First-principles data

Q: What does HSE give for Cl incorporated on the O sublattice in Bi2GeO5 (Cmc2_1, #36) (at (0.1, 0.17, 0.41) on the 8b Wyckoff position)?
A: The transition level above valence band (+1/-1) is 2.73 eV and the transition level below conduction band (+1/-1) is 1.06 eV.